Compound	Space group	Case	Functional	Result
CdBeO2	Pna2_1	-	r2SCAN meta-GGA	Vzz at the Cd nucleus 4.63 ×10²¹ V/m²; (Vxx − Vyy)/Vzz at the Cd site 0.69; Vzz at the Be nucleus -0.068 ×10²¹ V/m²; (Vxx − Vyy)/Vzz at the Be site 0.75; magnitude of the Be quadrupole coupling constant 0.087 MHz; highest Be NQR frequency 0.047 MHz
Ca2NiPtO6	P2_1/c	at 600 K	r2SCAN+U	phonon frequency at 50% of cumulative κ_lat (grain size 100 nm) 70 1/cm; phonon frequency at 90% of cumulative κ_lat (grain size 100 nm) 222 1/cm
CH3KN2O	Pbca	-	r2SCAN+rVV10	me* 0.74 mₑ
Ba2InCrTe5	Cmc2_1	-	r2SCAN+rVV10	computed minimum vertical gap between the valence and conduction bands 0.65 eV; computed electronic band gap Eg with SOC included 0.18 eV
CaNiCoF6	P4_2nm	-	r2SCAN+U shifted to the HSE06 gap	static refractive index n(0) 1.50; high-frequency dielectric constant 2.25; index of refraction at 589 nm 1.51; static electronic birefringence 0.024; birefringence Δn at 589 nm 0.025; Abbe number 74
Sr2LaAu3	Cmmm	-	r2SCAN meta-GGA	bare Drude plasma energy 4.05 eV; lowest principal unscreened plasma frequency 3.45 eV; first (lowest) plasmon energy 2.57 eV; spectral width of the transmission window above the plasmon 0.00 eV; quasi-static Q_LSPR (−ε1/ε2) at 633 nm 0.97; solar absorptance of an opaque sample 37 %
P4/mmm MnAl(201) on Pm-3m CsPbF3(110)	-	-	r2SCAN+rVV10	minimum interfacial distance 1.77 angstrom; interface dipole potential step ΔV 0.11 eV
Y2RhSbO7	Imma	at 600 K	r2SCAN meta-GGA	median free path of the heat carriers 32 nm; thermal-conductivity-weighted median phonon group velocity 3.7 km/s; median phonon lifetime (heat-carrying modes) 8.3 ps
Fe2Ni3Cu	P4/mmm	(110) surface plane, 5.3 Å film	HSE06 hybrid DFT	computed electronic band gap 0.00 eV
AlVO4	P6_3mc	-	r2SCAN meta-GGA	hydrostatic pressure coefficient of the energy gap 32.9 meV/GPa; computed hydrostatic deformation potential of the gap (dE_g/dlnV) -3.41 eV; computed derivative of the smallest direct gap with respect to ln V -3.40 eV; bulk modulus (K) 104 GPa
Ba3V1.5Nb0.5O8	R-3m	random alloy	r2SCAN meta-GGA	cell volume per atom 16.3 A^3/atom
C6H3ClN2O4	P2_1/c	-	r2SCAN+rVV10	mean Bader effective charge QB of C 0.14 e; mean Bader effective charge QB of H 0.15 e; mean Bader effective charge QB of O -0.47 e; mean Bader effective charge QB of N 0.39 e; mean Bader effective charge QB of Cl -0.18 e